C<sub>8</sub>H<sub>17</sub>BrN<sub>2</sub> (P2<sub>1</sub>) / r²SCAN+rVV10 / mean electron effective mass 1.90 m_e
Ag2Li2TiS4 (Aem2) / PBEsol / mean electron effective mass 1.15 m_e
Al4GaP2As3 (Cm) / r²SCAN (remark: doubtful) / mean electron effective mass 0.33 m_e
BaSr2Ti2O7 (I4/mmm) / r²SCAN / mean electron effective mass 0.70 m_e
TlV2SbO8 (Pnma) / r²SCAN / mean electron effective mass 3.30 m_e
LaScAl<sub>2</sub>O<sub>6</sub> (P4/mmm), under an applied pressure of 6 GPa / r²SCAN+rVV10 / mean electron effective mass 0.78 m_e
BaOs(PO<sub>4</sub>)<sub>2</sub> (C2/m) / r²SCAN / mean electron effective mass 9.40 m_e
AgIn<sub>2</sub>Po<sub>3</sub>I (Cm) / r²SCAN+rVV10 / mean electron effective mass 0.12 m_e
RbAsF<sub>4</sub> (P2<sub>1</sub>) / r²SCAN / mean electron effective mass 1.80 m_e
KTlS2 (P-6m2) / SCAN+rVV10 / mean electron effective mass 0.33 m_e
CuTeSeCl (P2<sub>1</sub>/c) / r²SCAN+rVV10 / mean electron effective mass 1.00 m_e
Nd3O3(PO4) (C2/m) / r²SCAN / mean electron effective mass 0.79 m_e
M'-yttrium orthotantalate / r²SCAN+rVV10 / mean electron effective mass 1.85 m_e
LaTaN<sub>2</sub>S (P4mm) / r²SCAN / mean electron effective mass 0.49 m_e
K<sub>2</sub>Co(SeO<sub>4</sub>)<sub>2</sub>·6H<sub>2</sub>O (P2<sub>1</sub>/c) / r²SCAN+U / mean electron effective mass 0.63 m_e
C<sub>5</sub>H<sub>5</sub>NO<sub>3</sub>S (P2<sub>1</sub>/c), under an applied pressure of 6 GPa / PBEsol+D3 / mean electron effective mass 1.67 m_e
PbMnPuO<sub>5</sub> (C2/c) / r²SCAN+U / mean electron effective mass 6.30 m_e
Cs<sub>2</sub>BaP<sub>2</sub>O<sub>6</sub> (R-3m) / r²SCAN / mean electron effective mass 0.58 m_e
Lu2CCl2 (R-3m) / r²SCAN+rVV10 / mean electron effective mass 0.51 m_e
Sc2InAl3N6 (Pm) / r²SCAN+D3(BJ)-ATM / mean electron effective mass 0.46 m_e
Ga<sub>2</sub>TeSe<sub>2</sub> (I4<sub>1</sub>md) / r²SCAN+rVV10 / mean electron effective mass 0.40 m_e
InZrF<sub>5</sub> (P2<sub>1</sub>/c) / r²SCAN / mean electron effective mass 2.60 m_e
MgPb<sub>4</sub>S<sub>4</sub>Se (C2/m) / r²SCAN+rVV10 / mean electron effective mass 0.23 m_e
Rb<sub>2</sub>ScGaBr<sub>6</sub> (R-3) / r²SCAN+rVV10 / mean electron effective mass 2.00 m_e